Simulation summary

Formula, Symmetry, System, Theory, Result
Ag1 Ga1 Ti1, "P63/mmc, hexagonal", -, rSCAN, density of states within about 0.2 eV of the Fermi level 0.857 states/eV per atom
SrCuSe2, Cmcm, on the lattice of SrCuS2, vdW-DF-cx, density of states within about 0.2 eV of the Fermi level 0.131 states/eV per atom
Ni2PdIn2, P3m1, -, HSE06, density of states within about 0.2 eV of the Fermi level 0.393 states/eV per atom
MnPtCu2, I4/mmm, +4.5% uniaxial strain along [110], BLYP, density of states within about 0.2 eV of the Fermi level 0.415 states/eV per atom; mean Fermi velocity 5.786 10⁵ m/s; spin polarisation near the Fermi level -24.37 %; largest spin moment on one atom 3.679 μB